With r²SCAN, we obtain for HoCoGa in Pnma a plasma frequency of 2.37 eV, an RMS Fermi velocity of 2.51 ×10⁵ m/s, a ρ0 × λ of 23.9 ×10⁻¹⁶ Ω m², a minimum unscreened plasma frequency of 1.82 eV, a largest principal value of ωp of 2.84 eV and a ρλ product along the best axis of 17.5 ×10⁻¹⁶ Ω m². Calculations on NbFe2Ni in P4/mmm with r²SCAN yield a plasma frequency of 4.33 eV, an RMS Fermi velocity of 4.37 ×10⁵ m/s, a ρ0 × λ of 12.5 ×10⁻¹⁶ Ω m², a minimum unscreened plasma frequency of 4.25 eV, a largest principal value of ωp of 4.48 eV and a ρλ product along the best axis of 10.9 ×10⁻¹⁶ Ω m².